At the DFT (r2SCAN) level, La4Rh3 (I-43d, #220) shows a total spin moment of 0.00 μB per formula unit.